Computed values

Formula & Space group & Functional & Result \\
\hline
BiI$_{3}$ & P6$_{3}$22, no. 182 & r²SCAN+rVV10 & volume of the unit cell (8 atoms) 333.2 Å³ \\
Zr$_{5}$Ge$_{2}$Bi$_{2}$ & Cmce, no. 64 & r²SCAN+rVV10 & volume of the unit cell (36 atoms) 788.4 Å³ \\